Task: estimate the DFT (r2SCAN) result for ScMn (P4/mmm).
Answer: unit cell volume (Z = 1) 38.86 Å³

Task: estimate the DFT (r2SCAN) result for ZrFe$_{4}$P$_{12}$ (Im$\bar{3}$).
Answer: conventional cell volume 460.0 Å³, number of formula units Z 2 and volume per atom 13.53 Å³

Task: estimate the DFT (r2SCAN) result for RbKTl2BrCl3 (Pm).
Answer: cell volume V 277.3 Å³ and number of atoms in the cell 8

Q: What does DFT (PBE) give for SnSi$_{3}$ (P$\bar{4}$m2)?
A: The cell volume V is 95.49 Å³, the number of atoms in the cell is 4 and the volume per atom is 23.87 Å³.

Q: What does hybrid DFT (HSE06) give for CuBe$_{2}$GaS$_{4}$ (I$\bar{4}$2m)?
A: The unit cell volume (Z = 2) is 264.2 Å³.

Q: What does DFT (r2SCAN) give for Hf3ZrGa2 (Fmm2)?
A: The cell volume is 474.5 Å³ and the number of atoms in the cell is 24.

Task: estimate the MACE-MPA-0+D3(BJ) (machine-learned potential) result for Sb2Si3O9 (P63/m).
Answer: unit cell volume 387.7 Å³ and number of formula units Z 2

Task: estimate the DFT (r2SCAN) result for W2MoPt (R-3m).
Answer: unit cell volume (hexagonal axes, 12 atoms) 189.4 Å³ and volume per atom 15.79 Å³

Task: estimate the DFT (PBEsol) result for WPd$_{4}$ (I4/mmm).
Answer: unit cell volume 147.1 Å³ and number of formula units Z 2

Q: What does r2SCAN+rVV10 give for K$_{2}$NaSmCl$_{6}$ (P2$_{1}$/c)?
A: The cell volume is 560.8 Å³ and the number of formula units Z is 2.

Q: What does HSE06+D3(BJ) give for C$_{7}$H$_{4}$Br$_{2}$Se (P2$_{1}$/m)?
A: The unit cell volume (28 atoms) is 397.4 Å³.

Task: estimate the PET-OMat-S (machine-learned potential) result for GePbCSn (P3m1).
Answer: volume of the conventional unit cell (Z = 1) 93.29 Å³ and volume per atom 23.32 Å³

Task: estimate the BLYP result for Ga$_{5}$P$_{4}$Sb (I$\bar{4}$m2).
Answer: unit-cell volume 482.4 Å³ and number of formula units Z 2

Q: What does DFT (r2SCAN) give for Ir$_{2}$GaB (Amm2)?
A: The volume of the unit cell is 99.28 Å³, the number of atoms in the cell is 8 and the volume per atom is 12.41 Å³.

Q: What does TM give for SrCaNi4F12 (C2/m)?
A: The unit cell volume is 476.6 Å³, the number of atoms in the cell is 36 and the volume per atom is 13.24 Å³.

Q: What does PET-OMAD-S (machine-learned potential) give for CuPdAu$_{7}$ (P312)?
A: The volume of the conventional unit cell is 145.0 Å³ and the number of atoms in the cell is 9.

Task: estimate the r2SCAN+rVV10 result for Cs$_{2}$CeTm$_{2}$S$_{6}$ (C2/m).
Answer: volume of the conventional unit cell 670.8 Å³, number of formula units Z 2 and volume per atom 30.49 Å³

Q: What does DFT (r2SCAN) give for HfTiMo (Imma)?
A: The unit cell volume (Z = 4) is 217.3 Å³.

Task: estimate the r2SCAN+D3 result for skutterudite iridium triantimonide.
Answer: cell volume V (32 atoms) 799.7 Å³

Q: What does MACE-MPA-0 (machine-learned potential) give for Ba$_{3}$Sc$_{2}$Cu$_{2}$O$_{5}$S$_{2}$ (I4/mmm)?
A: The unit cell volume (28 atoms) is 476.6 Å³ and the volume per atom is 17.02 Å³.

Task: estimate the r2SCAN+SOC result for Na$_{3}$Ag$_{3}$Sb$_{2}$ (R$\bar{3}$m).
Answer: conventional cell volume (hexagonal axes) 619.8 Å³, number of formula units Z 3 and volume per atom 25.82 Å³

Task: estimate the DFT (PBEsol) result for Ba$_{6}$SSe$_{3}$Te$_{2}$ (C2/m).
Answer: cell volume V (Z = 2) 881.8 Å³

Task: estimate the DFT (PBEsol) result for Sc$_{6}$WO$_{12}$ (R$\bar{3}$).
Answer: cell volume V (hexagonal axes, Z = 3) 640.8 Å³

Q: What does DFT (PBE) give for Ta3CN2 (Amm2)?
A: The unit-cell volume (Z = 2) is 141.2 Å³.